Calculated properties

## KLaHgBr6 (P-31c)
r2SCAN+rVV10 results
E_hull: 85 meV/atom
cohesive energy E_c: 3.22 eV/atom
mass density: 4.37 g/cm3
formation energy with SOC: -1.569 eV/atom

## ZrGaF5 (C2/c)
r2SCAN results
E_hull: 160 meV/atom
cohesive energy E_c: 5.13 eV/atom
mass density: 3.45 g/cm3

## W2ScTlO8 (C2/c)
r2SCAN results
E_hull: 0.0 meV/atom
cohesive energy E_c: 6.25 eV/atom
mass density: 8.16 g/cm3
formation energy with SOC: -2.490 eV/atom

## BiPbNaBr6 (P-31c)
r2SCAN+rVV10 results
E_hull: 27 meV/atom
cohesive energy E_c: 2.83 eV/atom
mass density: 5.02 g/cm3
formation energy with SOC: -1.016 eV/atom

## FrCoVF6 (C2/m)
r2SCAN+U results
E_hull: 0.0 meV/atom
mass density: 5.13 g/cm3
formation energy with SOC: -2.940 eV/atom

## TiAcKS4 (P2_1/m)
r2SCAN+rVV10 results
E_hull: 12 meV/atom
cohesive energy E_c: 5.07 eV/atom
mass density: 3.80 g/cm3
formation energy with SOC: -1.924 eV/atom

## MgRb3Cs3F8 (R-3m)
r2SCAN results
E_hull: 59 meV/atom
cohesive energy E_c: 3.91 eV/atom
mass density: 3.87 g/cm3

## Ti2Ca5N6 (P-1)
r2SCAN results
E_hull: 10 meV/atom
cohesive energy E_c: 5.17 eV/atom
mass density: 3.24 g/cm3

## Na2IrCuH6 (P-3m1)
r2SCAN results
E_hull: 38 meV/atom
cohesive energy E_c: 3.03 eV/atom
mass density: 4.51 g/cm3
formation energy with SOC: -0.308 eV/atom

## Cs2TlV3F12 (P-1)
r2SCAN+U results
E_hull: 0.0 meV/atom
mass density: 4.57 g/cm3
formation energy with SOC: -3.084 eV/atom

## Cd2CuK3F9 (C2/m)
r2SCAN+U results
E_hull: 21 meV/atom
mass density: 4.16 g/cm3

## Ga2Ba2KF11 (I4/mmm)
r2SCAN results
E_hull: 11 meV/atom
cohesive energy E_c: 4.73 eV/atom
mass density: 4.22 g/cm3

## strontium tetrahydroborate (Sr(BH4)2) (Pbcn)
r2SCAN results
E_hull: 0.0 meV/atom
cohesive energy E_c: 3.42 eV/atom
mass density: 1.75 g/cm3

## MgAg3Rb3Br8 (R-3m)
r2SCAN+rVV10 results
E_hull: 63 meV/atom
cohesive energy E_c: 2.97 eV/atom
mass density: 4.38 g/cm3

## Fe2PbCsBr8 (Cm)
r2SCAN+U+rVV10 results
E_hull: 74 meV/atom
mass density: 4.19 g/cm3
formation energy with SOC: -0.970 eV/atom

## LuTeO3Br (Pnma)
r2SCAN results
E_hull: 0.0 meV/atom
cohesive energy E_c: 4.95 eV/atom
mass density: 6.09 g/cm3
formation energy with SOC: -2.196 eV/atom

## SnZnAg2TeS3 (Cm)
r2SCAN+rVV10 results
E_hull: 80 meV/atom
cohesive energy E_c: 3.29 eV/atom
mass density: 5.30 g/cm3
formation energy with SOC: -0.386 eV/atom

## UCeH2Br4 (P-6m2)
r2SCAN+rVV10 results
E_hull: 0.0 meV/atom
cohesive energy E_c: 4.17 eV/atom
mass density: 5.98 g/cm3
formation energy with SOC: -1.538 eV/atom

## TiLaKO4 (P4/nmm)
r2SCAN results
E_hull: 0.0 meV/atom
cohesive energy E_c: 6.24 eV/atom
mass density: 4.85 g/cm3

## UCrAcO6 (P-31c)
r2SCAN+U results
E_hull: 8 meV/atom
mass density: 7.50 g/cm3

## Rb3Au2TlSb2 (Pm)
r2SCAN+rVV10 results
E_hull: 42 meV/atom
cohesive energy E_c: 2.69 eV/atom
mass density: 6.61 g/cm3
formation energy with SOC: -0.420 eV/atom

## Cs2Cr2O7 (P-1)
r2SCAN results
E_hull: 0.0 meV/atom
cohesive energy E_c: 4.61 eV/atom
mass density: 3.60 g/cm3

## Sr4Co3C5 (P-1)
r2SCAN results
E_hull: 57 meV/atom
cohesive energy E_c: 5.02 eV/atom
mass density: 4.52 g/cm3

## Pu3O8 (Cmcm)
r2SCAN results
E_hull: 110 meV/atom
cohesive energy E_c: 5.77 eV/atom
mass density: 8.47 g/cm3
formation energy with SOC: -2.908 eV/atom